formula, space group, functional, average net Bader charge per Cu atom [e], average net Bader charge per Al atom [e], average net Bader charge per O atom [e]
tetragonal copper(II) aluminate, I41/amd, r2SCAN+U, 1.25, 2.58, -1.60